| Formula | Symmetry | Functional | Remark | Result |
|---|---|---|---|---|
| Y3FeZn2 | P4/mmm | DFT-LDA | another spin order may be lower | magnetic moment per formula unit 1.07 μB |
| MoS2 | P-6m2 | r2SCAN+rVV10 | - | net moment m per formula unit 0.00 μB |
| Rb3LiU2S6 | C2/m | r2SCAN+rVV10 | - | magnetic moment per formula unit 4.00 μB |
| HfTaN | P-3m1 | r2SCAN meta-GGA | - | total magnetic moment 0.00 μB per formula unit |
| NbP | Fm-3m | r2SCAN+rVV10 | - | total spin moment per formula unit 0.00 μB |
| Li2FeP4O12 | Pnna | HSE06 hybrid DFT | the magnetic order is undecided | magnetic moment per formula unit 0.00 μB |
| CuPt2S4 | P2/m | HSE06 hybrid DFT | - | total spin moment per formula unit 0.00 μB |
| NiSnF6 | R-3 | r2SCAN+U | - | magnetic moment 0.00 μB per formula unit |
| Fe2AlVO6 | R3 | r2SCAN+U | - | magnetic moment per formula unit 8.0 μB |
| Bi2SnTe5 | C2/m | r2SCAN+rVV10 | - | net magnetisation 0.00 μB per formula unit |
| NaLiCa4Sb2O2 | P4/mmm | r2SCAN+rVV10 | - | net moment m per formula unit 0.00 μB |
| Fe5Al8 | P4/mmm | r2SCAN meta-GGA | the magnetic order is undecided | net magnetic moment 2.10 μB/formula unit |
| Na2MgSbI | P4/nmm | optB86b-vdW | - | net moment per formula unit 0.00 μB |
| BaCuNiF6 | C2 | DFT-LDA | another spin order may be lower | magnetic moment per formula unit 3.00 μB |
| Ti2WIn | Fm-3m | r2SCAN meta-GGA | - | total spin moment per formula unit 0.00 μB |
| RhCo6Ni5 | P3m1 | r2SCAN meta-GGA | another spin order may be lower | total magnetic moment 15.48 μB per formula unit |
| TaS | P-6m2 | DFT (PBEsol) | - | net moment 0.00 μB/formula unit |
| Mn4Pt2CuAu | C222 | HSE06 hybrid DFT | - | magnetic moment 0.13 μB per formula unit |
| Pd2Al3O7 | C2/m | r2SCAN meta-GGA | the magnetic order is undecided | total spin moment 0.00 μB per formula unit |
| Eu3Dy2Si3 | I4/m | r2SCAN meta-GGA | 4f moments left out | total magnetic moment 0.00 μB per formula unit |
| Mg2SiS4 | Pmn21 | r2SCAN meta-GGA | - | total magnetic moment 0.00 μB per formula unit |
| HfZrTc4 | F-43m | r2SCAN meta-GGA | - | magnetic moment per formula unit 0.00 μB |
| CaFeAlTe4 | P3m1 | DFT (PBE) | - | magnetic moment 0.00 μB per formula unit |
| RbLi2Sb | Fm-3m | r2SCAN meta-GGA | - | net moment per formula unit 0.00 μB |
| L10 CoNi | - | r2SCAN meta-GGA | - | magnetic moment 2.6 μB per formula unit |
| In7Ga24ZrN32 | P-43m | r2SCANh | - | total magnetic moment 0.00 μB per formula unit |
| Ni4GeSi7 | P-43m | r2SCAN meta-GGA | - | net moment per formula unit 0.00 μB |
| MgSiO2(OH)2 | Pm | r2SCAN0 | - | net magnetic moment 0.00 μB/formula unit |
| La4SbO4I | Cmmm | DFT (PBE) | - | total spin moment 0.00 μB/formula unit |
| Li3NbO4 | P-43m | r2SCAN meta-GGA | - | net magnetisation 0.00 μB per formula unit |
| Co3Pd5 | P4/mmm | TASK | - | total spin moment 8.04 μB/formula unit |
| MnO | Cmc21 | r2SCAN meta-GGA | - | net moment m per formula unit 0.00 μB |